Simulation summary

Calculations on Sr4PtZr3O12 (P-1) with r²SCAN yield a static relative permittivity of 27.7.
Calculations on NdPdBi (F-43m) with r2SCAN and r2SCAN+rVV10 yield a static relative permittivity of 21.9.
With r²SCAN, we obtain for thortveitite (Sc2Si2O7) (C2/m) (+2.4% biaxial strain in the (001) plane) a static relative permittivity of 10.5.
Calculations on SrSiP2 (I-42d) with r²SCAN yield a static relative permittivity of 15.5.
Calculations on La3VO5(OH)3 (P21/m) with r2SCAN+U and HSE06 yield a static relative permittivity of 15.9.
With r2SCAN and HSE06, we obtain for NaCa3RuO6 (R-3c) a static relative permittivity of 16.1.
With PBEsol+U, we obtain for EuZrS3 (Pnma) a static relative permittivity of 50.9.
With r2SCAN+U and HSE06, we obtain for RbCr3O8 (C2/m) a static relative permittivity of 7.0.
With r2SCAN and r2SCAN+rVV10, we obtain for orthorhombic silicon(IV) selenide (Ibam) a static relative permittivity of 6.0.
Calculations on antiperovskite Sr3GeO (Pnma) with r2SCAN and r2SCAN+rVV10 yield a static relative permittivity of 26.1.
With r2SCAN+U and HSE06, we obtain for ScZrMoO6 (P42nm) a static relative permittivity of 77.7.
With PBEsol, we obtain for Cd2GeSiAsP3 (P1) (remark: doubtful) a static relative permittivity of 15.0.
With r²SCAN, we obtain for CsGaH4 (Pnma) a static relative permittivity of 5.6.
Calculations on Ba2Y(CO3)2F3 (Pbcn) with r²SCAN yield a static relative permittivity of 8.7.
Calculations on trimagnesium dinitride (Ia-3) with r²SCAN yield a static relative permittivity of 9.7.
Calculations on tungsten dinitride (P6422) with r2SCAN+D3(BJ) yield a static relative permittivity of 21.2.
With r²SCAN, we obtain for tetragonal barium tungsten oxide (+3% isotropic strain within the (001) plane) a static relative permittivity of 9.2. In experiments on unstrained BaWO4 (I41/a), the static permittivity is 8.2 (ceramic, microwave).
Calculations on CuAgB2S2Se2 (C2) (-0.8% biaxial strain in the (010) plane) with PBEsol yield a static relative permittivity of 10.7.
Calculations on CaAl2O4 (P21/m) with r²SCAN yield a static relative permittivity of 9.8.
Calculations on Cu2CoIrS4 (Pm) with PBEsol (remark: doubtful) yield a static relative permittivity of 18.8.
Calculations on Cs2UO2Br4 (C2/m) with PBEsol yield a static relative permittivity of 7.2.
With r²SCAN, we obtain for AgInSnO4 (I-4) (remark: doubtful) a static relative permittivity of 9.2.
Calculations on BiAsO3 (P21/c) with r2SCAN+D4 yield a static relative permittivity of 23.4.
With r²SCAN, we obtain for carbon (Fd-3m) a static relative permittivity of 5.8. Experimentally, it has a static permittivity of 5.5 (diamond, 298 K).